Computed values

B1 Ir1 Pd1 (space group Fdd2, #43) by DFT (r2SCAN) → electronic density of states N(E$_F$) with SO coupling 0.40 per eV per atom
Al3 Au9 Sr1 (space group C2/m, #12) by DFT (r2SCAN) → electronic density of states N(E$_F$) with SO coupling 0.30 per eV per atom
In1 Ir1 Rh1 Zn1 (space group F$\bar{4}$3m, #216) by DFT (r2SCAN) → electronic density of states N(E$_F$) with SO coupling 0.29 per eV per atom
Au2 Bi2 Pt1 Sn2 (space group C2/m, #12) by DFT (r2SCAN) → electronic density of states N(E$_F$) with SO coupling 0.35 per eV per atom